We ran r²SCAN+rVV10 on the barium bromosilicate (001) surface (space group C2/c, #15) (top layer half a layer of Br, then Ba) and found that its γ$_{surf}$ is 0.52 J m⁻².
We ran r²SCAN on Nb$_5$Ga$_2$Ge (niobium gallium germanide) (space group I4/mcm, #140) and found that its Drude plasma energy ħΩ_p is 2.95 eV, its RMS Fermi velocity is 2.71 ×10⁵ m/s, its product of resistivity and mean free path is 17.1 ×10⁻¹⁶ Ω m², its minimum plasma frequency is 2.33 eV, its largest intraband plasma frequency is 3.92 eV and its resistivity–mean free path product along the best axis is 10.8 ×10⁻¹⁶ Ω m².
We ran r²SCAN+rVV10 with HSE06 band edges on the point defect Eu$_{\mathrm{Cd}}$ in ordered CdTe$_{0.5}$Se$_{0.5}$ (space group P$\bar{4}$m2, #115) (in the growth that favours it most) and found that its defect formation energy at the valence band maximum (q = +1) is 1.07 eV and its defect formation energy at the valence band maximum (q = 0) is 1.28 eV.
We ran r²SCAN on the point defect V$_{\mathrm{Al}}$ (q = 0) in Ca$_3$Zn$_3$Al$_{10}$Te$_{20}$ (calcium zinc aluminum telluride) (space group P1, #1) (Al-rich) and found that its E$_f$ is -0.42 eV.
We ran PBEsol on Tl2GeSe3 (space group P-1) (+1.5% biaxial strain in the (001) plane) and found that its calculated E$_g$ is 0.88 eV. As measured, unstrained Tl2GeSe3 (triclinic, P-1) has a band gap of 1.7 eV.
We ran HSE06 on dizirconium silicide (space group I4/mcm, #140) (-1.6% biaxial strain in the (001) plane) (remark: without LO-TO splitting) and found that its highest phonon wavenumber at q = 0 (without LO–TO splitting) is 358 1/cm.
We ran r²SCAN shifted to the HSE06 gap on TlAc(BO$_3$)$_2$ (space group C2/c, #15) and found that its threshold energy for direct absorption of 1 per micrometer is 3.36 eV, its calculated absorption threshold measured from the band-gap energy is 0.72 eV, its threshold energy for direct absorption of 10 per micrometer is 4.00 eV, its α$_{direct}$ at λ = 589 nm is 0.00 per μm and its photovoltaic efficiency limit of a 0.5 μm film from direct optical transitions is 1.7 %.
We ran r²SCAN+rVV10 on C$_4$H$_{14}$Br$_2$N$_2$O (space group C2/c, #15) and found that its conduction-band effective mass is 0.75 m_e.
When the (110) surface of KLiZnTe2 (space group C2/m) (8.3 Å film) is calculated with N12-SX, the calculated lowest direct bandgap is 2.858 eV.
We ran PBEsol on VNiSi (vanadium nickel silicide) (space group Pnma, #62) (-2.4% uniaxial strain along [001]) and found that its N(E) within ~0.4 eV of E$_F$ is 0.805 states/eV per atom, its elastic strain energy is 5.214 meV/atom and its uniaxial tensile stress (negative in compression) is -6.146 GPa.
We ran HSE06 on MnB4 (space group Pnnm) and found that its calculated E$_g$ is 0.00 eV.
We ran r²SCAN on AcAmB$_{12}$ (actinium americium boride) (space group P4/mmm, #123) and found that its density of states at the Fermi level is 0.090 per eV per atom.
We ran HSE06+SOC on famatinite Cu$_3$SbS$_4$ (space group I$\bar{4}$2m, #121) and found that its Seebeck coefficient S (undoped, DOS scattering, 300 K) is -649 uV/K, its Seebeck coefficient S (undoped, DOS scattering, 600 K) is -301 uV/K and its Seebeck coefficient S (undoped, DOS scattering, 900 K) is -181 uV/K.
When the point defect N$_{\mathrm{S}}$ in Na$_2$Cu$_4$S$_3$ (sodium copper sulfide) (space group C2/m, #12) (site 4i at 0.35 0 0.46) is calculated with r²SCAN with HSE06 band edges, the transition level ε(−/0) measured from the VBM is 0.03 eV and the transition level ε(−/0) measured down from the CBM is 0.74 eV.
We ran r²SCAN+rVV10 with HSE06 band edges on the point defect Se$_{\mathrm{Cd}}$ in ordered CdTe$_{0.875}$Se$_{0.125}$ (space group F$\bar{4}$3m, #216) (site 16e at 0.13 0.13 0.13, in the growth that favours it most) (remark: further charges may be stable) and found that its defect formation energy at the valence band maximum (q = +2) is 1.44 eV, its defect formation energy at the valence band maximum (q = +1) is 1.53 eV and its defect formation energy at the valence band maximum (q = 0) is 1.83 eV.
When Y$_2$MnZrS$_6$ (yttrium manganese zirconium sulfide) (space group R3, #146) (+0.8% biaxial strain in the (10-10) plane) is calculated with HSE06, the calculated E$_g$ is 2.59 eV.
When CsRbTe2 (space group Pmc21) is calculated with PBEsol, the mean atomic volume is 40.5 A^3/atom.
We ran r²SCAN on an O$_{\mathrm{As}}$-Te$_{\mathrm{As}}$ pair in aluminum arsenide and found that its energy of the lowest-lying structure found with net charge +2 and pair distance 5.68 Å, referenced to the closest pair is -0.02 eV.
When La$_3$ReO$_6$Cl$_3$ (space group P6$_3$/m, #176) is calculated with r²SCAN, the EFG V$_{zz}$ (La) is -4.39 ×10²¹ V/m², the La-site field-gradient asymmetry parameter is 0.24, the magnitude of C$_Q$(La) is 21.9 MHz, the highest pure quadrupole resonance frequency of lanthanum is 4.66 MHz, the EFG V$_{zz}$ (Re) is -84.1 ×10²¹ V/m² and the Re-site field-gradient asymmetry parameter is 0.00.
When RbSnS$_3$ (rubidium tin sulfide) (space group P$\bar{1}$, #2) is calculated with r²SCAN+rVV10 shifted to the HSE06 gap, the n(0) is 2.23, the high-frequency dielectric constant is 4.99, the n(589 nm) is 2.37, the optical birefringence (λ → ∞) is 0.293, the birefringence value (Δn) at λ = 589 nm is 0.386 and the threshold energy for direct absorption of 1 per micrometer is 2.77 eV.
When TlHCl (space group I4/mmm, #139) is calculated with PET-MAD-S 1.6 (machine-learned potential), the Voigt–Reuss–Hill shear modulus is 4.08 GPa, the Young's modulus E in the Hill approximation is 9.04 GPa, the elastic stiffness coefficient c$_{11}$ is 19.46 GPa, the elastic stiffness coefficient c$_{12}$ is 9.64 GPa, the elastic stiffness coefficient c$_{13}$ is -3.83 GPa and the elastic stiffness coefficient c$_{33}$ is 5.37 GPa.
We ran r²SCAN on Sr$_2$MnCu$_3$Ge$_4$ (strontium manganese copper germanide) (space group P$\bar{4}$m2, #115) and found that its average QTAIM atomic volume of Sr is 18.0 Å^3, its average QTAIM atomic volume of Mn is 14.8 Å^3, its average QTAIM atomic volume of Cu is 16.3 Å^3 and its average QTAIM atomic volume of Ge is 22.3 Å^3.
When La$_3$Ir$_3$Si$_7$ (lanthanum iridium silicide) (space group Amm2, #38) is calculated with r²SCAN, the bulk modulus B is 130 GPa.
When TlNpNbO$_6$ (thallium neptunium niobium oxide) (space group P$\bar{3}$1c, #163) is calculated with r²SCAN+U, the saturation magnetic polarisation J$_s$ is 0.073 T.